## Eu-Pd-Pt-Al compound EuPdPtAl<sub>2</sub> (space group P4/nmm, tetragonal)
DFT-r2SCAN results
ħω_p: 3.77 eV
root mean square (RMS) electron velocity on the Fermi surface: 3.92 ×10⁵ m/s
figure of merit ρ<sub>0λ</sub>: 14.9 ×10⁻¹⁶ Ω m²
ħω_p,min: 3.06 eV
plasma frequency along the direction where it is highest: 4.08 eV
figure of merit ρλ along the optimal transport axis: 12.3 ×10⁻¹⁶ Ω m²

## terbium lead telluride (Tb<sub>2</sub>PbTe) (space group I4<sub>1</sub>/amd, tetragonal)
DFT-HSE06 results
formation energy: -1.19 eV atom⁻¹

## TaFeB (space group I4/mcm, tetragonal), chemically disordered alloy
DFT-r2SCAN results
formation energy: -0.25 eV atom⁻¹

## TiTaCu5Pt (space group Pmm2), -1.2% biaxial strain in the (001) plane
DFT-r2SCAN results
V/N: 13.4 A^3/atom

## monoclinic Ga<sub>2</sub>O<sub>3</sub>, N-Al pair (N<sub>O</sub>–Al<sub>Ga</sub>)
DFT-r2SCAN results
remark: Al_Ga–N_O(+4) has rearranged away from the named sites; Al_Ga–N_O(+3) has rearranged away from the named sites; the host may rearrange around Al_Ga–N_O(+4)
ε(+4/+3) − E<sub>v</sub>: 0.18 eV

## copper nickel manganese selenide (CuNiMnSe<sub>3</sub>) (space group P2<sub>1</sub>/m, monoclinic)
r2SCAN+rVV10 results
Cu atomic magnetic moment μ(Cu): -0.08 μB
Ni atomic magnetic moment μ(Ni): -0.78 μB
Mn atomic magnetic moment μ(Mn): 3.65 μB

## tantalum molybdenum nitride (TaMoN) (space group P4/nmm, tetragonal), gap: HSE06, wavelength: 365, period: 100, width: 30, height: 150
Meep, on PBEsol results
wire-grid polarizer extinction ratio at 365 nm: 47.9 dB
WGP transmittance at 365 nm: 60 %

## potassium actinium sulfide (KAc<sub>5</sub>S<sub>8</sub>) (space group I-4, tetragonal)
r2SCAN+rVV10 results
calculated energy gap: 2.71 eV